Calculated properties

Q: What does r2SCAN+rVV10 shifted to the HSE06 gap give for Ga₂Te₃ (Imm2, no. 44)?
A: The theoretical absorption onset energy minus bandgap is 0.34 eV, the absorption threshold for vertical transitions at α = 10 μm⁻¹ is 2.44 eV, the direct absorption coefficient at 589 nm is 3.3 per μm and the photovoltaic efficiency limit of a 0.5 μm film from direct optical transitions is 21.1 %.

Task: estimate the r2SCAN shifted to the HSE06 gap result for Ce2(CN2)N2 (P-3m1).
Answer: theoretical absorption onset energy minus bandgap 0.09 eV, absorption threshold for vertical transitions at α = 10 μm⁻¹ 2.33 eV, direct absorption coefficient at 589 nm 0.00 per μm and photovoltaic efficiency limit of a 0.5 μm film from direct optical transitions 16.3 %

Q: What does r2SCAN shifted to the HSE06 gap give for Pu₃ScCs₂O₁₂ (R3̄m, no. 166)?
A: The theoretical absorption onset energy minus bandgap is 0.08 eV, the absorption threshold for vertical transitions at α = 10 μm⁻¹ is 2.63 eV, the direct absorption coefficient at 589 nm is 0.00 per μm and the photovoltaic efficiency limit of a 0.5 μm film from direct optical transitions is 11.3 %.

Q: What does r2SCAN shifted to the HSE06 gap give for Gd6PoO12 (R-3)?
A: The theoretical absorption onset energy minus bandgap is 0.19 eV, the absorption threshold for vertical transitions at α = 10 μm⁻¹ is 3.82 eV, the direct absorption coefficient at 589 nm is 0.00 per μm and the photovoltaic efficiency limit of a 0.5 μm film from direct optical transitions is 6.8 %.

Q: What does r2SCAN+rVV10 shifted to the HSE06 gap give for CdSrBaAs₂ (Cmc2₁, no. 36)?
A: The theoretical absorption onset energy minus bandgap is 0.18 eV, the absorption threshold for vertical transitions at α = 10 μm⁻¹ is 2.29 eV, the direct absorption coefficient at 589 nm is 8.4 per μm and the photovoltaic efficiency limit of a 0.5 μm film from direct optical transitions is 28.1 %.

Task: estimate the r2SCAN shifted to the HSE06 gap result for RbCuH2 (Fddd).
Answer: theoretical absorption onset energy minus bandgap 0.04 eV, absorption threshold for vertical transitions at α = 10 μm⁻¹ 3.01 eV, direct absorption coefficient at 589 nm 0.00 per μm and photovoltaic efficiency limit of a 0.5 μm film from direct optical transitions 11.5 %

Task: estimate the r2SCAN+rVV10 shifted to the HSE06 gap result for AuRbGeSe₃ (C2/m, no. 12).
Answer: theoretical absorption onset energy minus bandgap 0.21 eV, absorption threshold for vertical transitions at α = 10 μm⁻¹ 2.84 eV, direct absorption coefficient at 589 nm 1.8 per μm and photovoltaic efficiency limit of a 0.5 μm film from direct optical transitions 20.1 %

Q: What does r2SCAN+rVV10 shifted to the HSE06 gap give for CrSeI (Cmcm, no. 63)?
A: The theoretical absorption onset energy minus bandgap is 0.17 eV, the absorption threshold for vertical transitions at α = 10 μm⁻¹ is 1.20 eV, the direct absorption coefficient at 589 nm is 6.6 per μm and the photovoltaic efficiency limit of a 0.5 μm film from direct optical transitions is 25.8 %.

Task: estimate the r2SCAN+rVV10 shifted to the HSE06 gap result for SnHgTl₂Se₄ (I4̄2m, no. 121).
Answer: theoretical absorption onset energy minus bandgap 0.61 eV, absorption threshold for vertical transitions at α = 10 μm⁻¹ 2.21 eV, direct absorption coefficient at 589 nm 7.2 per μm and photovoltaic efficiency limit of a 0.5 μm film from direct optical transitions 16.4 %

Task: estimate the r2SCAN shifted to the HSE06 gap result for TmSmS₃ (Pnma, no. 62) (remark: 4f levels left out).
Answer: theoretical absorption onset energy minus bandgap 0.55 eV, absorption threshold for vertical transitions at α = 10 μm⁻¹ 3.08 eV, direct absorption coefficient at 589 nm 1.0 per μm and photovoltaic efficiency limit of a 0.5 μm film from direct optical transitions 13.0 %

Task: estimate the r2SCAN+U+rVV10 shifted to the HSE06 gap result for TiInPbBr₆ (P1, no. 1).
Answer: theoretical absorption onset energy minus bandgap 0.12 eV, absorption threshold for vertical transitions at α = 10 μm⁻¹ 3.10 eV, direct absorption coefficient at 589 nm 0.00 per μm and photovoltaic efficiency limit of a 0.5 μm film from direct optical transitions 13.4 %

Task: estimate the r2SCAN+rVV10 shifted to the HSE06 gap result for FrCmSe₄ (P4/nbm, no. 125).
Answer: theoretical absorption onset energy minus bandgap 0.83 eV, absorption threshold for vertical transitions at α = 10 μm⁻¹ 2.62 eV, direct absorption coefficient at 589 nm 0.052 per μm and photovoltaic efficiency limit of a 0.5 μm film from direct optical transitions 10.5 %

Q: What does r2SCAN+U shifted to the HSE06 gap give for SrMnP₂O₈ (P1̄, no. 2)?
A: The theoretical absorption onset energy minus bandgap is 0.24 eV, the absorption threshold for vertical transitions at α = 10 μm⁻¹ is 3.14 eV, the direct absorption coefficient at 589 nm is 0.00 per μm and the photovoltaic efficiency limit of a 0.5 μm film from direct optical transitions is 14.9 %.

Q: What does r2SCAN+rVV10 shifted to the HSE06 gap give for ScSbSe₃ (P2₁/m, no. 11)?
A: The theoretical absorption onset energy minus bandgap is 0.60 eV, the absorption threshold for vertical transitions at α = 10 μm⁻¹ is 2.34 eV, the direct absorption coefficient at 589 nm is 3.3 per μm and the photovoltaic efficiency limit of a 0.5 μm film from direct optical transitions is 17.3 %.

Task: estimate the r2SCAN+rVV10 shifted to the HSE06 gap result for ZnBa₂AsN (P2₁/m, no. 11).
Answer: theoretical absorption onset energy minus bandgap 0.35 eV, absorption threshold for vertical transitions at α = 10 μm⁻¹ 2.11 eV, direct absorption coefficient at 589 nm 9.2 per μm and photovoltaic efficiency limit of a 0.5 μm film from direct optical transitions 22.8 %